{"compound": "monoclinic IrTe2 (iridium ditelluride)", "space_group": "C2/m, #12", "method": "r2SCAN meta-GGA", "elastic constant (C11) [GPa]": 215, "elastic constant (C12) [GPa]": 66.4, "elastic constant (C13) [GPa]": 69.5, "elastic constant (C22) [GPa]": 196, "elastic constant (C23) [GPa]": 58.0, "elastic constant (C33) [GPa]": 111}
{"compound": "tetragonal SrRh2P2", "space_group": "I4/mmm, #139", "method": "r2SCAN meta-GGA", "elastic constant (C11) [GPa]": 193, "elastic constant (C12) [GPa]": 76.4, "elastic constant (C13) [GPa]": 62.6, "elastic constant (C33) [GPa]": 107, "elastic constant (C44) [GPa]": 22.7, "elastic constant (C66) [GPa]": 94.7}
{"compound": "sulvanite-type copper vanadium telluride", "method": "r²SCAN+rVV10", "net magnetic moment [μB per atom]": 0.00}
{"compound": "monoclinic KSi2O4(OH) (potassium hydrogen disilicate)", "space_group": "C2/m, #12", "method": "r2SCAN meta-GGA", "bulk modulus [GPa]": 34}